HfSc₂MgO₆ (#146), p-type carriers / HSE06+SOC (remark: The holes are so heavy that they may hop rather than move in bands, which the calculation assumes) / Seebeck coefficient S at T = 900 K and doping concentration 1e+18 cm⁻³: 901 μV/K / Seebeck coefficient S at T = 900 K and doping concentration 1e+19 cm⁻³: 703 μV/K / Seebeck coefficient S at T = 900 K and doping concentration 1e+20 cm⁻³: 504 μV/K / Seebeck coefficient S at T = 900 K and doping concentration 1e+21 cm⁻³: 306 μV/K
SrCl₂·2H₂O (#15), p-type carriers / r²SCAN+SOC / Seebeck coefficient S at T = 900 K and doping concentration 1e+18 cm⁻³: 776 μV/K / Seebeck coefficient S at T = 900 K and doping concentration 1e+19 cm⁻³: 578 μV/K / Seebeck coefficient S at T = 900 K and doping concentration 1e+20 cm⁻³: 380 μV/K / Seebeck coefficient S at T = 900 K and doping concentration 1e+21 cm⁻³: 185 μV/K
BaSr₂P₂O₈ (#166), n-type conduction / HSE06+SOC / Seebeck coefficient S at T = 900 K and doping concentration 1e+18 cm⁻³: -670 μV/K / Seebeck coefficient S at T = 900 K and doping concentration 1e+19 cm⁻³: -473 μV/K / Seebeck coefficient S at T = 900 K and doping concentration 1e+20 cm⁻³: -289 μV/K / Seebeck coefficient S at T = 900 K and doping concentration 1e+21 cm⁻³: -136 μV/K
MgHfN2 (Pnma), electrons / r²SCAN+SOC / Seebeck coefficient S at T = 900 K and doping concentration 1e+18 cm⁻³: -631 μV/K / Seebeck coefficient S at T = 900 K and doping concentration 1e+19 cm⁻³: -433 μV/K / Seebeck coefficient S at T = 900 K and doping concentration 1e+20 cm⁻³: -240 μV/K / Seebeck coefficient S at T = 900 K and doping concentration 1e+21 cm⁻³: -88 μV/K
anatase TiO₂ (#141), n-type conduction / r²SCAN+SOC / Seebeck coefficient S at T = 900 K and doping concentration 1e+18 cm⁻³: -633 μV/K / Seebeck coefficient S at T = 900 K and doping concentration 1e+19 cm⁻³: -436 μV/K / Seebeck coefficient S at T = 900 K and doping concentration 1e+20 cm⁻³: -244 μV/K / Seebeck coefficient S at T = 900 K and doping concentration 1e+21 cm⁻³: -91 μV/K
BaBeF4 (Pnma), electrons / r²SCAN+SOC / Seebeck coefficient S at T = 900 K and doping concentration 1e+18 cm⁻³: -558 μV/K / Seebeck coefficient S at T = 900 K and doping concentration 1e+19 cm⁻³: -361 μV/K / Seebeck coefficient S at T = 900 K and doping concentration 1e+20 cm⁻³: -176 μV/K
RuGa3 (P42/mnm), holes / HSE06+SOC / Seebeck coefficient S at T = 900 K and doping concentration 1e+18 cm⁻³: 420 μV/K / Seebeck coefficient S at T = 900 K and doping concentration 1e+19 cm⁻³: 440 μV/K / Seebeck coefficient S at T = 900 K and doping concentration 1e+20 cm⁻³: 258 μV/K / Seebeck coefficient S at T = 900 K and doping concentration 1e+21 cm⁻³: 121 μV/K
TaLi₃O₄ (#13), n-type conduction / HSE06+SOC / Seebeck coefficient S at T = 900 K and doping concentration 1e+18 cm⁻³: -807 μV/K / Seebeck coefficient S at T = 900 K and doping concentration 1e+19 cm⁻³: -609 μV/K / Seebeck coefficient S at T = 900 K and doping concentration 1e+20 cm⁻³: -410 μV/K / Seebeck coefficient S at T = 900 K and doping concentration 1e+21 cm⁻³: -212 μV/K
CdOHCl (#186), n-type conduction / HSE06+SOC / Seebeck coefficient S at T = 900 K and doping concentration 1e+18 cm⁻³: -494 μV/K / Seebeck coefficient S at T = 900 K and doping concentration 1e+19 cm⁻³: -298 μV/K / Seebeck coefficient S at T = 900 K and doping concentration 1e+20 cm⁻³: -125 μV/K
Al₄SrO₇ (#31), n-type conduction / r²SCAN+SOC / Seebeck coefficient S at T = 900 K and doping concentration 1e+18 cm⁻³: -529 μV/K / Seebeck coefficient S at T = 900 K and doping concentration 1e+19 cm⁻³: -333 μV/K / Seebeck coefficient S at T = 900 K and doping concentration 1e+20 cm⁻³: -152 μV/K
MoSr₂O₅ (#1), n-type conduction / r²SCAN+SOC / Seebeck coefficient S at T = 900 K and doping concentration 1e+18 cm⁻³: -823 μV/K / Seebeck coefficient S at T = 900 K and doping concentration 1e+19 cm⁻³: -624 μV/K / Seebeck coefficient S at T = 900 K and doping concentration 1e+20 cm⁻³: -426 μV/K / Seebeck coefficient S at T = 900 K and doping concentration 1e+21 cm⁻³: -230 μV/K
SbSBr (Pnma), electrons / HSE06+SOC / Seebeck coefficient S at T = 900 K and doping concentration 1e+18 cm⁻³: -662 μV/K / Seebeck coefficient S at T = 900 K and doping concentration 1e+19 cm⁻³: -464 μV/K / Seebeck coefficient S at T = 900 K and doping concentration 1e+20 cm⁻³: -266 μV/K / Seebeck coefficient S at T = 900 K and doping concentration 1e+21 cm⁻³: -80 μV/K